Computed values

* cubic Au2 Lu1 Mg1 [Fm-3m, no. 225]: r²SCAN plasma frequency 7.36 eV, rms Fermi velocity 9.77 ×10⁵ m/s, resistivity times mean free path 9.13 ×10⁻¹⁶ Ω m²
* titanite-type CaGe2O5 [C2/c]: r²SCAN (remark: without LO-TO splitting) highest zone-center phonon frequency 876 cm⁻¹
* K2SrP4O12 [I-4], interstitial H, in the growth that favours it most: r2SCAN with HSE06 band edges formation energy with Fermi level at valence band top (charge +1) -2.41 eV, formation energy with Fermi level at valence band top (charge -1) 6.22 eV
* trigonal O8 P2 W1 [P-3m1, no. 164], two-dimensional crystal, layer count 2: r2SCAN+rVV10 cleavage energy 0.9 J/m²
* orthorhombic Cl7 Rb1 Sn2 Tl2 [Imm2, no. 44]: r2SCAN+rVV10 volume 33 Å³ per atom
* cubic I8 Li6 Sn1 [Fm-3m, no. 225]: r2SCAN+rVV10 energy above hull 11 meV/atom, cohesive energy 2.84 eV/atom, density 4.42 g/cm³, formation energy with spin-orbit coupling -1.169 eV/atom
* rhombohedral Bi1 Co5 O8 [R-3m, no. 166]: PBE+U calculated gap between filled and empty bands at the mesh's k-points, which can be wider than the band gap (0 if under 0.1 eV) 0.00 eV
* amorphous Ge44Sb20Te30Se6: r2SCAN+rVV10 (remark: a learned potential made the glass; this method failed its lab check; its conductivities tend to be low) Allen-Feldman thermal conductivity (100 K) 0.160 W/(m K), Allen-Feldman thermal conductivity (150 K) 0.168 W/(m K), Allen-Feldman thermal conductivity (200 K) 0.171 W/(m K), Allen-Feldman thermal conductivity (250 K) 0.172 W/(m K), Allen-Feldman thermal conductivity (400 K) 0.174 W/(m K), Allen-Feldman thermal conductivity (500 K) 0.175 W/(m K)
* Li4NpO5 [I4/m]: HSE (remark: doubtful) calculated widest gap near the Fermi level 3.925 eV
* monoclinic Al1 La1 Te2 [Pm, no. 6]: r2SCAN+rVV10 elastic constant (C11) 77.4 GPa, elastic constant (C12) 39.2 GPa, elastic constant (C13) 32.8 GPa, elastic constant (C22) 90.9 GPa, elastic constant (C23) 31.1 GPa, elastic constant (C33) 105 GPa
* monoclinic Ag1 Cs1 Mn1 Te3 [P2_1/m, no. 11]: r2SCAN+rVV10 states at Fermi level with spin-orbit coupling 0.41 per eV per atom
* hexagonal P3 Rh6 Si1 Sr1 [P-6m2, no. 187]: r²SCAN interband ε2 (3 eV) 15, interband ε2 (5 eV) 8.4
* AuCu2Zn [I4/mmm], (100) surface, 7.5 Å film: rMS-RPBEl work function 4.3 eV
* orthorhombic Ba1 S4 Sn2 [Pnma, no. 62]: r2SCAN+rVV10 bulk over shear modulus 4.38, longitudinal sound speed 3.35 km/s, transverse sound speed 1.40 km/s, mean sound speed 1.59 km/s, Debye temperature 150 K, minimum lattice thermal conductivity 0.34 W/(m K)
* triclinic Ac1 B2 Br1 O4 [P-1, no. 2]: r²SCAN energy above hull 0.0 meV/atom, cohesive energy 6.49 eV/atom, density 5.42 g/cm³, formation energy with spin-orbit coupling -2.913 eV/atom
* triclinic C6H10Ag2I2N2S2 [P-1, no. 2]: r2SCAN+rVV10 elastic constant (C45) 0.6 GPa, elastic constant (C46) 0.1 GPa, elastic constant (C56) 2.3 GPa